With r2SCAN+rVV10, we obtain for SnGe$_6$Se$_8$ (R$\bar{3}$) a shear modulus of 15.1 GPa, a Young's modulus of 38.1 GPa, a Poisson ratio of 0.26, a density of 5.07 g/cm³, a hydrostatic bulk modulus of 22.5 GPa and a universal anisotropy index of 4.8. With r2SCAN+rVV10, we obtain for K$_3$Fe$_2$Se$_4$ (Pnma) (remark: without LO-TO splitting) a highest zone-center phonon frequency of 288 cm⁻¹. Calculations on Cu2ZnSiSe2S2 (Fmm2) (at 600 K) with r2SCAN yield a lattice thermal conductivity of 2.6 W/(m K), an isotopically pure lattice thermal conductivity of 2.6 W/(m K), a lattice thermal conductivity in 100 nm grains of 1.6 W/(m K), a lattice thermal diffusivity of 1.3 mm²/s, an isochoric heat capacity of 2.07 MJ/(m³ K) and a heat capacity weighted anharmonic linewidth percent of frequency of 5.5. Calculations on ZnHf$_6$N$_3$ (P2$_1$/m) with r2SCAN yield a volume of 15.2 Å³ per atom. Calculations on Sn$_4$PbSe$_5$ (I4/m) (at 4 GPa) with r2SCAN yield a lowest optical phonon at the zone centre (negative if imaginary) of 24.93 cm⁻¹. With r2SCAN shifted to the HSE06 gap, we obtain for NaPbYF$_6$ (P4$_2$nm) a refractive index at long wavelengths of 1.53, an electronic permittivity of 2.35, a refractive index at 589 nm of 1.55, a birefringence at long wavelengths of 0.032, a birefringence at 589 nm of 0.032 and a Abbe number of 48. Calculations on VW$_2$Cr (P4/mmm) with r2SCAN yield a states at the Fermi level per eV per atom of its element (V 3d) of 0.40, a states at the Fermi level per eV per atom of its element (W 5d) of 0.21 and a states at the Fermi level per eV per atom of its element (Cr 3d) of 0.43. With HSE06, we obtain for CaRuO$_4$ (I4$_1$/a) (+0.5% biaxial strain in the (001) plane) a lattice constant a of 5.231 Å, a lattice constant c of 11.53 Å, a density of 4.318 g/cm³, a mean distance to the nearest neighbour of 1.880 Å, a shortest distance from O to its first shell of neighbours of 1.760 Å and a longest distance from O to its first shell of neighbours of 1.760 Å. Calculations on La2PdZn5 (Cmcm) with r2SCAN yield a plasma frequency of 2.89 eV, a rms Fermi velocity of 3.27 ×10⁵ m/s, a resistivity times mean free path of 21.6 ×10⁻¹⁶ Ω m², a lowest plasma frequency of 2.29 eV, a highest plasma frequency of 3.67 eV and a resistivity times mean free path along best axis of 14.3 ×10⁻¹⁶ Ω m². With r2SCAN, we obtain for Y2AgP2O (C2/m) a hole mass (along b) of 0.35 m_e, a hole mass (at 12° from a) of 0.38 m_e and a hole mass (at 12° from the normal to the ab plane) of 0.47 m_e. Calculations on La$_2$ScCu$_2$ (P4/mbm) with r2SCAN yield a nearest neighbours (Cu–Cu) of 2.65 Å, a nearest neighbours (La–Cu) of 3.00 Å and a nearest neighbours (Sc–Cu) of 3.19 Å. With HSE06, we obtain for RbCuVCl6 (C2) a sizes of the largest moments within atomic spheres (V) of 1.72 μB and a sizes of the largest moments within atomic spheres (Cu) of 0.67 μB. Calculations on Co$_4$Ir$_3$ (P$\bar{1}$) with r2SCAN yield a resistivity times mean free path along worst axis of 9.11 ×10⁻¹⁶ Ω m² and a spin polarisation of current of 10 %. Calculations on Sr incorporated on the Hf sublattice neighboring Sr incorporated on the Hf sublattice in monoclinic hafnium dioxide with HSE06 (remark: the host may rearrange around Sr_Hf–Sr_Hf(+1); a lower state of Sr_Hf–Sr_Hf(+1) may be missing; the host may rearrange around Sr_Hf–Sr_Hf(0)) yield a transition level above valence band (+1/0) of 0.69 eV and a transition level below conduction band (+1/0) of 4.99 eV. With rVV10, we obtain for XeF2 (I4/mmm) (remark: without LO-TO splitting) a highest zone-center phonon frequency of 451 cm⁻¹. With r2SCAN, we obtain for In$_3$Bi$_3$Te$_5$Se (Cm) an elastic Debye temperature of 128.6 K. Calculations on Na4BiIn3O8 (R-3m) with r2SCAN yield a mean electron effective mass of 0.54 electron masses. Calculations on a native O interstitial in orthorhombic barium orthosilicate with r2SCAN with HSE06 band edges (remark: further charges may be stable) yield a transition level above valence band (+1/0) of 1.12 eV, a transition level below conduction band (+1/0) of 5.30 eV, a transition level above valence band (0/-2) of 2.95 eV and a transition level below conduction band (0/-2) of 3.47 eV. Calculations on SrNiO3 (P63mc) with r2SCAN+U shifted to the HSE06 gap yield a refractive index at long wavelengths of 2.37, an electronic permittivity of 5.61, a refractive index at 589 nm of 2.55, a birefringence at long wavelengths of 0.265, a birefringence at 589 nm of 0.316 and a Abbe number of 9.6. Calculations on Ti$_2$FeIr$_2$CuGa$_2$ (P$\bar{4}$m2) (-1% biaxial strain in the (001) plane) with PBEsol yield a lattice constant a of 4.258 Å, a lattice constant c of 5.940 Å, a density of 11.39 g/cm³, a mean distance to the nearest neighbour of 2.584 Å, a shortest distance from Ti to its first shell of neighbours of 2.575 Å and a longest distance from Ti to its first shell of neighbours of 3.011 Å. With r2SCAN+rVV10, we obtain for AgAlSnTe$_4$ (I$\bar{4}$) a volume of 33.0 Å³ per atom. Calculations on Al$_{11}$O$_{15}$N (P1) (at 600 K) with r2SCAN yield a lattice thermal conductivity within one 100 nm grain (a) of 8.1 W/(m K), a lattice thermal conductivity within one 100 nm grain (b) of 9.1 W/(m K) and a lattice thermal conductivity within one 100 nm grain (c) of 7.8 W/(m K). With r2SCAN, we obtain for the (102) facet of Al$_4$CON$_2$ (I$\bar{4}$2m) a surface energy of 2.35 J/m². Calculations on CaTh(BO$_3$)$_2$ (R$\bar{3}$) with r2SCAN shifted to the HSE06 gap yield a refractive index at long wavelengths of 1.73, an electronic permittivity of 3.00, a refractive index at 589 nm of 1.75, a birefringence at long wavelengths of 0.062, a birefringence at 589 nm of 0.065 and a Abbe number of 62.